Computed values

r²SCAN run on BiO6SbTi [P-31c], for T = 300 K finished: median group velocity of heat-carrying phonons = 2.0 km/s
HSE06 with spin–orbit coupling run on cesium difluorophosphate [Pnma], conduction electrons finished: thermopower at 900 K for a doping level of 1e+18 cm⁻³ = -550 μV/K, thermopower at 900 K for a doping level of 1e+19 cm⁻³ = -353 μV/K, thermopower at 900 K for a doping level of 1e+20 cm⁻³ = -168 μV/K
revPBE0 run on NaO4Rb2Tc [I-4] finished: theoretical bandgap energy = 2.75 eV
r²SCAN run on Ga2Pd8Te [Immm] finished: CIELAB lightness = 82, CIELAB a* (+ red, − green) = -2, CIE 1976 b* coordinate = 5, C* value in CIELAB color space = 5